Simulation summary

crystal	symmetry	case	method	remark	result	measured
tetragonal lithium mercury telluride Li2HgTe2	#139	-	evGW0@r2SCAN	-	strong-absorption onset (α = 10 μm⁻¹) 3.472 eV; optical reflectivity at a wavelength of 589 nm 20.00 %; n at 589 nm 2.618; extinction coefficient κ (λ = 589 nm) 0.020; n at 193 nm 2.354; extinction coefficient κ (λ = 193 nm) 1.805	-
monoclinic tungsten aluminum oxide WAlO4	#12	-	LC-ωPBE	-	strong-absorption onset (α = 10 μm⁻¹) 9.397 eV; optical reflectivity at a wavelength of 589 nm 9.832 %; n at 589 nm 1.914; extinction coefficient κ (λ = 589 nm) 0.000; n at 193 nm 2.098; extinction coefficient κ (λ = 193 nm) 0.000	-
monoclinic calcium niobium vanadium oxide CaNbVO6	#8	under +4.5% shear between [010] and [100]	Hartree-Fock	-	strong-absorption onset (α = 10 μm⁻¹) 12.51 eV; optical reflectivity at a wavelength of 589 nm 6.277 %; n at 589 nm 1.669; extinction coefficient κ (λ = 589 nm) 0.000; n at 193 nm 1.741; extinction coefficient κ (λ = 193 nm) 0.000	-
orthorhombic magnesium gallium telluride MgGa2Te4	#42	-	HLE16	-	strong-absorption onset (α = 10 μm⁻¹) 2.238 eV; optical reflectivity at a wavelength of 589 nm 26.23 %; n at 589 nm 3.049; extinction coefficient κ (λ = 589 nm) 0.374; n at 193 nm 1.915; extinction coefficient κ (λ = 193 nm) 2.168	-
rhombohedral B5AlN4P2	#146	-	mTASK	-	strong-absorption onset (α = 10 μm⁻¹) 4.370 eV; optical reflectivity at a wavelength of 589 nm 18.49 %; n at 589 nm 2.509; extinction coefficient κ (λ = 589 nm) 0.000; n at 193 nm 3.244; extinction coefficient κ (λ = 193 nm) 1.266	-
trigonal cesium indium bismuth hydride CsInBiH	#156	biaxially strained by +2% in the (0001) plane	sX-LDA	-	strong-absorption onset (α = 10 μm⁻¹) 1.487 eV; optical reflectivity at a wavelength of 589 nm 33.28 %; n at 589 nm 3.409; extinction coefficient κ (λ = 589 nm) 1.000; n at 193 nm 0.735; extinction coefficient κ (λ = 193 nm) 1.601	-
chalcopyrite AlAgSe2	-	-1% uniaxial strain parallel to [001]	DFT (PBEsol)	-	strong-absorption onset (α = 10 μm⁻¹) 2.673 eV; optical reflectivity at a wavelength of 589 nm 26.23 %; n at 589 nm 3.083; extinction coefficient κ (λ = 589 nm) 0.216; n at 193 nm 2.017; extinction coefficient κ (λ = 193 nm) 2.055	unstrained AlAgSe2 (chalcopyrite, I-42d): refractive index = 2.47
tetragonal lanthanum yttrium aluminum oxide LaYAl2O6	#123	superlattice, 2/2 stacking	DSH	doubtful: the result may have an error that comes from the set-up or the analysis	strong-absorption onset (α = 10 μm⁻¹) 7.079 eV; n at 193 nm 2.359; extinction coefficient κ (λ = 193 nm) 0.004	-